Calculated properties

DFT-HSE06 run on rhombohedral NaLi2Au3C6 (R32) (remark: doubtful: it includes the strain energy of another functional's geometry) finished: energy of mixing from LiAuC2 and NaAuC2 in the P-6m2 structure = 6.556 meV/atom